Sr-Ir-Cu compound Sr6IrCu (C2/m)
functional: r²SCAN+rVV10
resistivity × MFP, worst axis: 37.7 ×10⁻¹⁶ Ω m²

Hf3Zn2Al4 (C2/m)
functional: r²SCAN
reflection dip wavelength λ_dip: 510 nm
reflectivity at the bottom of the spectral dip: 46 %

AlB3C3 (Pnma)
functional: the RPA on formation and cohesion (on r²SCAN's orbitals)
E_f (RPA): -0.11 eV atom⁻¹
RPA atomization energy per atom: 6.01 eV atom⁻¹

BaIrIn3 (I4mm)
functional: r²SCAN
average volume per atom: 26.9 Å³ per atom

strontium manganese rhodium germanide Sr2MnRh4Ge3 (P-4m2)
functional: r²SCAN
density of electronic states at ε_F: 0.38 per eV per atom

Ba-Pt-Ag-Bi compound Ba2Pt4AgBi3 (P-4m2)
functional: r²SCAN+rVV10
mass per unit volume: 11.9 g/cm³

Y-Co-Cu compound Y2Co2Cu (C2/c)
functional: r²SCAN
average volume per atom: 18.0 Å³ per atom

copper nickel fluoride CuNiF5 (P-1), (01-1)-oriented surface, terminated by F over F and CuNiF
functional: r²SCAN
Δz of surface F (positive away from the slab center): -0.03 Å

sodium magnesium telluride Na2MgTe2 (Ibam), (010)-oriented surface
functional: r²SCAN
E_surf: 0.21 J m-2

yttrium copper selenide Y6CuSe5 (C2/m)
functional: r²SCAN
resistivity × MFP, worst axis: 41.6 ×10⁻¹⁶ Ω m²

hafnium tungsten nitride Hf7WN8 (Fm-3m), (210)-oriented surface
functional: r²SCAN+rVV10
E_surf: 2.57 J m-2

α-SnO (P4/nmm), Na on Sn's site next to a vacancy of O
functional: HSE06
remark: at or just beyond a band edge in HSE06
E(-1/+1) - E_VBM: 0.61 eV
E_CBM - E(-1/+1): 0.00 eV

PbZnMnF6 (P-31c)
functional: r²SCAN+U
mean atomic spin moment of manganese including its induced spin density: 5 Bohr magnetons

Li4P2O7 (P-1)
functional: r²SCAN
elastic constant C44: 33.0 GPa
elastic constant C55: 45.4 GPa
elastic constant C66: 27.2 GPa
elastic constant C14: -11.6 GPa
elastic constant C15: 0.4 GPa
elastic constant C16: 2.8 GPa

(120) LiB6C surface (Amm2), terminated by LiB over 2 B
functional: r²SCAN
isotropic surface stress f (tensile positive): 0.2 N/m

sodium silver oxide Na5AgO4 (C2/m)
functional: HSE06
calculated minimum direct band gap: 2.84 eV